Computed values

ordered Mg0.2Hg0.8S (I-4m2, no. 119), P_S center (site 2 of 3), P doping level: 20% / LAK / calculated maximum bandgap in the neighbourhood of the Fermi energy: 0.216 eV / calculated energy gap between occupied and unoccupied states: 0.000 eV
SiS2-type beryllium bromide, F_i× center, periodic cell with 30 atoms / DFT-r2SCAN / cell spin magnetic moment: 1 μB / highest spin moment of any atom: 0.139 μB
Hf2ZrCN2 (P-3m1, no. 164) / DFT-r2SCAN / formation energy: -1.70 eV per atom
kotulskite (palladium monotelluride) (P63/mmc, no. 194), under biaxial strain of -1.5% in the (0001) plane / DFT-PBEsol / DOS near EF (about ±0.2 eV): 0.496 states/eV per atom / avg. Fermi velocity vF: 5.841 10⁵ m/s / Drude plasma energy ħω_p averaged over directions: 5.762 eV / free-carrier plasma energy in the ab plane: 5.190 eV / intraband plasma energy for polarisation parallel to the c axis: 6.763 eV / orientation-averaged ρλ product: 9.893 10⁻¹⁶ Ω m²